DFT results

Task: estimate the r2SCAN result for Ti9ZnIn2 (space group P4/mmm, #123).
Answer: unscreened plasma energy of free electrons 2.65 eV, least unscreened plasma energy over polarisations 2.44 eV, lowest plasmon 14.88 eV, plasmonic quality −ε1/ε2 at 633 nm 0.18, sunlight absorbed by an opaque piece 44 % and daylight through a 10 nm film 24 %